First-principles data

At the r²SCAN level, Ra₃CrS₅ (P6₃/mcm) shows a net magnetic moment per f.u. of 0.00 μ_B.
According to r²SCAN, Ni₅Ru (Pmmn) has a net magnetic moment per f.u. of 5.67 μ_B.